Calculated properties

Crystal & Symmetry & Method & Remark & Result \\
\hline
MnO & F-43m & DFT-r2SCAN & other calculations of this phase find no net moment & magnetic moment per formula unit 5.0 μB \\
W3MoS8 & P-6m2 & r2SCAN+rVV10 & - & net magnetic moment 0.00 μB/formula unit \\
LaNi2Al3 & Cmcm & DFT-r2SCAN & - & net magnetic moment 0.00 μB per formula unit \\
Y5Fe2 & C2/c & DFT-r2SCAN & - & net moment per formula unit 0.00 μB \\
Fe2Co2PdPtNi2 & R3m & DFT-PBE & another spin order may be lower & magnetic moment 11.10 μB/formula unit \\
MnSb2O6 & P-31m & DFT-r2SCAN & other calculations of this phase find no net moment & net magnetic moment 5.00 μB/formula unit \\
Eu2Ir2Sn & Cmmm & DFT-r2SCAN & - & total spin moment per formula unit 0.00 μB \\
TiCd2 & P6_3/mmc & LAK & another spin order may be lower & total spin moment per formula unit 1.55 μB \\
La3CeO6 & R-3 & r2SCAN+U & - & total magnetic moment per formula unit 1.0 μB \\
CrSnS2 & R-3m & DFT-PBEsol & not the ground state & magnetic moment 2.83 μB per formula unit \\
CsLa2AgTe4 & Cmcm & r2SCAN+rVV10 & - & net magnetic moment 0.00 μB per formula unit \\
Y12Mn5C15 & P-62m & DFT-r2SCAN & - & total magnetic moment per formula unit 2.44 μB \\